| crystal | symmetry | method | atomic volume [Å³/atom] |
|---|---|---|---|
| Ru2 Sc3 Zn4 | C2/m, No. 12 | HSE06 hybrid DFT | 16.8 |